Computed values

r2SCAN+rVV10 run on thallium nickel manganese oxide Tl₂NiMn₂O₆ [R3̄] (remark: the magnetic order is undecided) finished: net moment per formula unit = 4.00 μB
r2SCAN meta-GGA run on Ce4 F1 N3 [Cmmm] (remark: the magnetic order is undecided) finished: net moment per formula unit = 0.37 μB
r2SCAN meta-GGA run on lithium niobium oxide LiNb₃O₃ [Pm3̄m] finished: net moment per formula unit = 0.00 μB
HSE06 hybrid DFT run on Nb1 O12 P3 Zr1 [R3c] finished: net moment per formula unit = 0.00 μB
HSE06 hybrid DFT run on Ga1 O7 Sb1 Sr3 [I4mm] finished: net moment per formula unit = 0.00 μB
r2SCAN meta-GGA run on Mo3Ni11C2 [Cmmm] finished: net moment per formula unit = 0.00 μB
DFT (PBE) run on Ru1 S1 Se1 [P2₁3] finished: net moment per formula unit = 0.00 μB
r2SCAN meta-GGA run on Ca2 O7 Sb2 [Fd3̄m] finished: net moment per formula unit = 0.00 μB
PBEsol+SOC run on TbMnCoSi2 [I-4m2] (remark: another spin order may be lower) finished: net moment per formula unit = 7.27 μB
PBEsol+SOC run on iron tin silicide Fe₆SnSi [P4/mmm] finished: net moment per formula unit = 11.01 μB
DFT (PBE) run on LiFeO2 [R3m] (remark: not the ground state; doubtful) finished: net moment per formula unit = 4.88 μB
DFT (PBEsol) run on B27 FeB finished: net moment per formula unit = 1.15 μB